Simulation summary

TlInAl₂Br₈ (R-3)
functional: r²SCAN shifted to the HSE06 gap with spin–orbit coupling
direct absorption edge (α = 1 μm⁻¹): 3.95 eV
theoretical offset of the absorption onset above the band gap: 0.04 eV
direct absorption edge (α = 10 μm⁻¹): 4.67 eV
α_direct at λ = 589 nm: 0.00 per μm
photovoltaic efficiency limit of a 0.5 μm film from direct optical transitions: 0.0 %

Ba₃AlHO₄ (Pnma)
functional: r²SCAN shifted to the HSE06 gap
direct absorption edge (α = 1 μm⁻¹): 5.31 eV
theoretical offset of the absorption onset above the band gap: 0.00 eV
direct absorption edge (α = 10 μm⁻¹): 5.63 eV
α_direct at λ = 589 nm: 0.00 per μm
photovoltaic efficiency limit of a 0.5 μm film from direct optical transitions: 0.0 %

NaCuF₄ (P2₁/c)
functional: r²SCAN shifted to the HSE06 gap
direct absorption edge (α = 1 μm⁻¹): 3.81 eV
theoretical offset of the absorption onset above the band gap: 0.10 eV
direct absorption edge (α = 10 μm⁻¹): 3.88 eV
α_direct at λ = 589 nm: 0.00 per μm
photovoltaic efficiency limit of a 0.5 μm film from direct optical transitions: 0.2 %

C₁₆H₃₈Cl₂CuN₆O₈ (P-1)
functional: r²SCAN+rVV10 shifted to the HSE06 gap
direct absorption edge (α = 1 μm⁻¹): 5.44 eV
theoretical offset of the absorption onset above the band gap: 1.74 eV
direct absorption edge (α = 10 μm⁻¹): 5.67 eV
α_direct at λ = 589 nm: 0.00 per μm
photovoltaic efficiency limit of a 0.5 μm film from direct optical transitions: 0.0 %